Computed values

Q: What does r2SCAN meta-GGA give for Y₂NiCu₃ in Pmm2, #25?
A: The reflectivity for light of wavelength 450 nm is 56 %, the reflectivity for light of wavelength 550 nm is 56 %, the reflectivity for light of wavelength 633 nm is 61 % and the reflectivity for light of wavelength 650 nm is 63 %.

Q: What does r2SCAN+U give for NiCr₃P₆Te₂O₂₄ in P1, #1?
A: The magnetisation μ_0M is 0.052 T.

Q: What does r2SCAN+rVV10 give for Ba₃Te₂Se in P-3m1, #164 (calculated at 600 K)?
A: The cubic anharmonic force as a percentage of the harmonic force at classical thermal displacements is 29, the percentage contribution of four-phonon processes to the scattering of heat-carrying phonons is 23 and the percentage contribution of tunneling to thermal conductivity is 6.

Q: What does r2SCAN meta-GGA give for Sr2NiN2 in I4/mmm?
A: The mean atomic volume is 18 Å^3/atom.

Q: What does HSE06 + spin-orbit coupling give for electrons in Ca2VO3(AsO4) in Cm (remark: The electrons are so heavy that they may hop rather than move in bands, which the calculation assumes)?
A: The (S²σ/τ)_max at T = 300 K is 13 ×10¹⁰ W/(m K² s), the (S²σ/τ)_max at T = 600 K is 13 ×10¹⁰ W/(m K² s) and the (S²σ/τ)_max at T = 900 K is 10 ×10¹⁰ W/(m K² s).

Task: estimate the r2SCAN+U result for La₂WO₆ in P-62c, #190.
Answer: magnetic moment per atom 0.0 μ_B/atom

Task: estimate the r2SCAN+rVV10 result for C₃₂H₂₈Cl₂CuN₄O₂ in P-1, #2.
Answer: calculated VBM–CBM gap 1.4 eV

Q: What does r2SCAN meta-GGA give for GdFe₅P₃ in Pnma, #62?
A: The minimum iron–phosphorus bond distance d_min is 2.27 angstrom and the minimum gadolinium–phosphorus bond distance d_min is 2.83 angstrom.